Computed values

crystal & space group & system & theory & remark & result \\
\hline
Pr3Pt3Sb4 & I-43d & - & r2SCAN & - & reflectivity (450 nm) 41 %; reflectivity (550 nm) 43 %; reflectivity (633 nm) 38 %; reflectivity (650 nm) 37 % \\
FrBiO3 & R-3 & - & r2SCAN & - & Fr-site V_zz -3.50 ×10²¹ V/m²; Fr quadrupolar asymmetry parameter η_Q 0.00; Bi-site V_zz 2.83 ×10²¹ V/m²; Bi quadrupolar asymmetry parameter η_Q 0.00; modulus of the bismuth nuclear quadrupole coupling e²Qq/h 28.9 MHz; highest nuclear quadrupole resonance frequency of bismuth 4.81 MHz \\
C6H8Cl2N2Pd & P2/c & (010) in-plane biaxial strain of -1% & B3LYP & - & theoretical min. direct gap 3.295 eV \\
Rb4PuO5 & I4 & - & r2SCAN & - & E above hull 20 meV/atom; E_coh 4.16 eV atom⁻¹; ρ 5.29 g/cm^3; formation energy E_f calculated with spin–orbit coupling (SOC) -2.167 eV atom⁻¹ \\
KCr3(SO4)2(OH)6 & R-3m & - & r2SCAN+U & - & m_e* in the ab plane 2.2 m0; m_e*[001] 4.7 m0 \\
Hf5PtZn4 & P4/mmm & - & r2SCAN & - & worst-axis ρ_0λ 34.2 ×10⁻¹⁶ Ω m² \\
Na5OsO4N & Cmcm & - & r2SCAN shifted to the HSE06 gap & - & n(0) 1.84; high-frequency dielectric constant ε_∞ 3.38; refractive index at a wavelength of 589 nm 1.90; long-wavelength birefringence 0.113; Δn(589 nm) 0.112; absorption threshold for vertical transitions at α = 1 μm⁻¹ 2.75 eV \\
LaCuSi2 & Cmcm & - & r2SCAN & - & bare Drude plasma energy 3.67 eV; smallest principal value of unscreened ħω_p 3.40 eV; lowest plasmon energy 14.70 eV; negative of the ratio of the real to the imaginary part of the permittivity at 633 nm 0.00; solar absorptance of an opaque sample 43 %; visible transmittance T_vis at a film thickness of 10 nm 24 % \\
NaCa2BiO & P4/mmm & - & PBEsol & - & second-order elastic constant C13 23.73 GPa; second-order elastic constant C33 100.1 GPa; second-order elastic constant C44 42.31 GPa; VRH Poisson's ratio 0.186; polycrystalline longitudinal sound velocity 4.653 km s⁻¹; transverse elastic wave velocity in the polycrystal 2.890 km s⁻¹ \\
Cs6Ag2O & P63mc & - & r2SCAN & - & ⟨q_Bader⟩(Cs) 0.61 e; ⟨q_Bader⟩(Ag) -1.08 e; ⟨q_Bader⟩(O) -1.45 e \\
C8H20N2NiO6 & P21/c & - & r2SCAN+rVV10 & - & hole effective mass at 2 degrees from the direction perpendicular to the bc plane 4.3 m0; hole effective mass m_h* at 2° from [001] 18 m0; hole effective mass along the b axis 20 m0 \\
Nb4FeCo & I422 & - & r2SCAN & The state that began with all its spins parallel has moments of quite other sizes, and lies 21 meV per spin above this order in r2SCAN, which is far less than in the model. So its spins don't follow the model, and none of these values can be relied on & critical temperature for antiferromagnetic order 479 K; magnetic transition temperature from mean-field theory (MFT) 628 K; total magnon bandwidth W_mag 515 meV; maximum magnon velocity v_max 100 km s⁻¹; slowest magnon speed 71 km s⁻¹ \\